First-principles data

cubic Sc3InN(110)/tetragonal CuGaSe2(110) | r2SCAN+rVV10 | shortest distance across 2.20 Å | interface dipole -1.94 eV
cubic Mo3Al2C(110)/cubic Gd2Ti2O7(110) | r2SCAN+rVV10 | shortest distance across 1.80 Å | interface dipole 1.27 eV
hexagonal Pd2Si(10-10)/cubic TaC(100) | r2SCAN+rVV10 | shortest distance across 2.00 Å | contact potential 1.06 eV
P63/mmc ScTe(10-11) on I41/amd Mo2N(101) | r2SCAN+rVV10 | shortest distance across 2.73 Å | contact potential 0.0206 eV
cubic YMg(111)/orthorhombic Si2CN4(100) | r2SCAN+rVV10 | shortest distance across 2.17 Å | interface dipole -1.31 eV
rhombohedral LaAlO3(01-12)/tetragonal Cu2CdSnS4(001) | r2SCAN+rVV10 | shortest distance across 1.88 Å
hexagonal Ho(0001)/cubic SrS(100) | r2SCAN+rVV10 | shortest distance across 2.77 Å | interface dipole 1.36 eV
SiO2(100) [P4_12_12]/rhombohedral GeTe(11-20) | r2SCAN+rVV10 | shortest distance across 1.81 Å